Simulation summary

[hybrid DFT (HSE06)] AgCoF₄ in Cmmm, orthorhombic, (010) face, 14.5 Å film (remark: not the ground state): largest spin moment on one atom = 3.267 μB
[DFT (r2SCAN)] TaVFe₄ in F4̄3m, cubic: largest atomic moment = 2.23 μB, magnetisation = 0.85 T, size of the spin polarisation at Fermi level = 36 %, lead of parallel spins over the best other order = -5 meV per magnetic atom
[DFT (r2SCAN)] CsKReF₆ in P3̄1c, trigonal: net magnetic moment = 0.33 μB per atom
[PBEsol + SOC] BaAu5 in P6/mmm: resistivity at 300 K = 29.0 μΩ cm
[r2SCAN+U] Cu₂FeV₃(PO₄)₆ in P1, triclinic: nearest neighbours (P–O) = 1.50 Å, nearest neighbours (V–O) = 1.84 Å, nearest neighbours (Fe–O) = 1.92 Å, nearest neighbours (Cu–O) = 2.08 Å
[DFT (r2SCAN)] YBi₂O₄I in P4/mmm, tetragonal: bulk modulus = 73 GPa
[DFT (r2SCAN)] LuCo₆Ge₆ in P6/mmm, hexagonal: hydrostatic bulk modulus = 144 GPa
[DFT (r2SCAN)] EuRh₂P₂ in I4/mmm, tetragonal: band centre from the Fermi level (filled shells, P 3p) = -5.17 eV
[DFT (r2SCAN)] LaAcAl₂O₆ in P4/mmm, tetragonal, (110) face: surface energy = 1.57 J/m²
[DFT (r2SCAN)] Pb₃CdSn₃Te₇ in P1, triclinic, neutral Pb-on-Te antisite (Pb(Te)) (site 4 of 7), 28-atom cell (remark: doubtful: the cells may differ in a second way, such as a distortion that only some of them made, so their differences needn't come from the stated change): mean outward shift of the defect site's first shell of neighbours = -0.057 Å, largest shift of a host atom = 0.196 Å
[DFT (r2SCAN)] FePt3Ga in C2/c: resistivity times mean free path along worst axis = 18.5 ×10⁻¹⁶ Ω m², spin polarisation of current = 61 %
[DFT (r2SCAN)] Ba2Pd4In3Bi in P-4m2: unscreened plasma energy of free electrons = 3.81 eV, least unscreened plasma energy over polarisations = 2.21 eV, lowest plasmon = 10.17 eV, plasmonic quality −ε1/ε2 at 633 nm = 1.3, sunlight absorbed by an opaque piece = 35 %, daylight through a 10 nm film = 46 %
[HLE16] Cd₂HgTe₃, (100)-oriented slab, about 14 Å thick ({11-20} on the underlying hexagonal axes), with Se for the outermost Te: electron affinity = 5.30 eV
[Boltzmann equation in r2SCAN, with Al's mass set to 69.7] MgGaAlO₄ in P4₁22, tetragonal, temperature: 300, mass of: Al, mass: 69.7: mean lattice thermal conductivity at 300 K by the Boltzmann equation in r2SCAN, with one element's mass changed = 32.43 W/(m K), lattice thermal conductivity in its best direction at 300 K by the Boltzmann equation in r2SCAN, with one element's mass changed = 33.65 W/(m K), lattice thermal conductivity in its worst direction at 300 K by the Boltzmann equation in r2SCAN, with one element's mass changed = 31.82 W/(m K), ratio of the best direction's lattice thermal conductivity to the worst's at 300 K by the Boltzmann equation in r2SCAN, with one element's mass changed = 1.06, mean lattice thermal conductivity with one isotope of each element at 300 K by the Boltzmann equation in r2SCAN, with one element's mass changed = 32.72 W/(m K), mean width of the phonons, as a share of their frequency, at 300 K by the Boltzmann equation in r2SCAN, with one element's mass changed = 0.81 %
[DFT (r2SCAN)] TiV2Si6 in C222: reflectance (450 nm) = 45 %, reflectance (550 nm) = 49 %, reflectance (633 nm) = 52 %, reflectance (650 nm) = 52 %
[DFT (r2SCAN)] V2WRu3 in P4/mmm: plasma frequency = 4.64 eV, rms Fermi velocity = 3.75 ×10⁵ m/s, resistivity times mean free path = 9.88 ×10⁻¹⁶ Ω m², lowest plasma frequency = 2.41 eV, highest plasma frequency = 5.42 eV, resistivity times mean free path along best axis = 7.34 ×10⁻¹⁶ Ω m²
[PBE0] monoclinic hafnium oxide, pair made of C substituting for O and a F interstitial (C(O)–Fᵢ) (remark: C_O–F_i(+4) can rearrange into a lower defect; C_O–F_i(+3) can rearrange into a lower defect; C_O–F_i can rearrange into a lower defect): transition level above valence band (+4/+3) = 2.23 eV
[DFT (r2SCAN)] SrPd₄Ge in C2/m, monoclinic: nearest neighbours (Pd–Ge) = 2.42 Å, nearest neighbours (Sr–Pd) = 3.05 Å
[DFT (r2SCAN)] melt-quenched amorphous Al/In-doped Ga₂O₃ (15 cation % Al and 7 cation % In) (remark: a learned potential made the glass): static dielectric constant = 10.901
[r2SCAN+SOC] HfTa₂W₈ in C2/m, monoclinic (remark: doubtful: it includes the strain energy of another functional's geometry): formation energy = -0.03 eV per atom
[r2SCAN+rVV10] K₃TlTh₂Se₆ in C2/m, monoclinic: mean Bader charge (K) = 0.81 e, mean Bader charge (Tl) = 0.50 e, mean Bader charge (Th) = 2.23 e, mean Bader charge (Se) = -1.23 e
[DFT (r2SCAN)] Li4Be3(PO4)3Cl in P-43n: highest phonon frequency = 1161 cm-1, mean phonon frequency = 535 cm-1, Debye temperature of the mean phonon frequency = 1026 K, widest phonon gap = 166 cm-1, zero point energy = 99.5 meV/atom, isochoric specific heat at 298 K = 0.931 J/(g K)
[r2SCAN with HSE06 band edges] CdZnS₂ in P4̄m2, tetragonal, vacant Cd site (Va(Cd)) (remark: further charges may be stable): unpaired electrons (charge +2) = 0.00, unpaired electrons (charge 0) = 0.00, unpaired electrons (charge -1) = 1, unpaired electrons (charge -2) = 0.00
[r2SCAN+rVV10] CuInSn₂SiN₄ in Cc, monoclinic: density = 6.15 g/cm³, energy above competing phases = 158 meV/atom, cohesive energy = 4.43 eV/atom
[PET-MAD-S 1.6 (machine-learned potential)] AuCu4Sn in F-43m: lowest optical phonon at the zone centre (negative if imaginary) = 34.37 cm⁻¹
[DFT (r2SCAN)] Zr₅PdZn₄ in P4/mmm, tetragonal: formation energy = -0.37 eV per atom
[DFT (r2SCAN)] cesium dithionate in P6₃mc, hexagonal: shear modulus = 8 GPa, Young's modulus = 21 GPa [expt.: Cs2S2O6 (hexagonal): shear modulus = 7.66 GPa (293 K, Hill average of single-crystal constants, optical)]
[r2SCAN+D3(BJ)] C₄H₈N₂OS in P2₁/c, monoclinic, at 2 GPa: lowest optical phonon at the zone centre (negative if imaginary) = 60.51 cm⁻¹
[DFT (r2SCAN)] Y₂Pt₆Ga in C2/m, monoclinic: volume = 18.1 Å³ per atom
[DFT (r2SCAN)] Sr₂NiRuZn₆ in R3̄m, rhombohedral: elastic constant (C11) = 102 GPa, elastic constant (C12) = 43.2 GPa, elastic constant (C13) = 57.3 GPa, elastic constant (C33) = 87.1 GPa, elastic constant (C44) = 45.5 GPa, elastic constant (C14) = -24.7 GPa
[rev-vdW-DF2] rock-salt YbSe in Fm-3m: bulk modulus = 56 GPa [expt.: bulk modulus = 61 GPa (298 K)]
[DFT (r2SCAN)] ErMoB₃ in P2₁/m, monoclinic: permittivity at 633 nm (ε1) = 3.3, permittivity at 633 nm (ε2) = 18